First-principles data

PBE run on tetragonal ZrRe₂Si₂ [No. 139] finished: volume of the conventional unit cell (10 atoms) = 163.2 Å³
LDA run on γ-TiCu [P4/nmm] finished: conventional cell volume (Z = 2) = 53.00 Å³
HSE06 run on BaHfN2 [P4/nmm] finished: volume of the conventional unit cell = 143.0 Å³, number of formula units Z = 2
r2SCAN+rVV10 run on monoclinic As₂O₂Cl₆ [No. 14] finished: cell volume V (20 atoms) = 459.6 Å³
HSEsol run on HgMg4STe4 [R3m] finished: unit cell volume (hexagonal axes, 30 atoms) = 928.3 Å³
PBE+U run on orthorhombic CsCoNb₂O₇ [No. 26] finished: volume of the conventional unit cell = 315.7 Å³, number of atoms in the cell = 22
r²SCAN run on rhombohedral Pb₇SSe₅Te [No. 160] finished: volume of the unit cell (hexagonal axes) = 1251 Å³, number of atoms in the cell = 42, volume per atom = 29.78 Å³
r²SCAN run on triclinic PtGaF₆ [No. 2] finished: unit-cell volume (8 atoms) = 98.64 Å³
HSE06 run on rhombohedral TaNbCo₃Ni [No. 160] finished: conventional cell volume (hexagonal axes, 18 atoms) = 223.0 Å³
HSE06 run on BaCaIn2N2 [Imma] finished: unit-cell volume = 511.4 Å³, number of formula units Z = 4, volume per atom = 21.31 Å³
PET-OMAD-S (machine-learned potential) run on hexagonal NbSiC₂ [No. 186] finished: unit-cell volume = 97.71 Å³, number of formula units Z = 2
HSE06 run on rhombohedral ZnAlAsSe [No. 160] finished: unit-cell volume (hexagonal axes, 12 atoms) = 276.1 Å³
r²SCAN run on LaMgGeSi [I41/amd] finished: unit cell volume (Z = 8) = 706.6 Å³, volume per atom = 22.08 Å³
r2SCAN+rVV10 run on triclinic RbVH₂Cl₈ [No. 2] finished: volume of the conventional unit cell = 272.2 Å³, number of formula units Z = 1
r2SCAN+D3(BJ) run on rhombohedral BiSb₃Se₃Te₃ [No. 160] finished: unit-cell volume (hexagonal axes) = 909.0 Å³, number of atoms in the cell = 30, volume per atom = 30.30 Å³
r²SCAN run on orthorhombic MgCoSn₂ [No. 63] finished: unit cell volume = 304.8 Å³, number of formula units Z = 4
HSE06 run on tetragonal PrMn₂GeSi [No. 107] (remark: doubtful) finished: unit cell volume = 195.5 Å³, number of atoms in the cell = 10, volume per atom = 19.55 Å³
r²SCAN run on Gd2Au2Sn [P4/mbm] finished: unit cell volume (Z = 2) = 240.1 Å³
r2SCAN+D3(BJ) run on monoclinic C₇H₈N₄Te [No. 4] finished: cell volume = 439.7 Å³, number of formula units Z = 2
r²SCAN run on rhombohedral Ni₅Pt₃ [No. 166] finished: cell volume (hexagonal axes) = 306.0 Å³, number of formula units Z = 3, volume per atom = 12.75 Å³
PBEsol run on defect stannite ZnGa2Se4 [I-42m] finished: unit cell volume = 326.2 Å³, number of formula units Z = 2
PBE run on orthorhombic Y₂GaAlN₄ [No. 25] finished: volume of the unit cell = 111.2 Å³, number of formula units Z = 1
PBEsol run on monoclinic Pd₃NiGeSi₃ [No. 6] finished: conventional cell volume = 113.6 Å³, number of atoms in the cell = 8, volume per atom = 14.21 Å³
optB86b-vdW run on FeOCl [Pmmn] finished: cell volume (Z = 2) = 96.06 Å³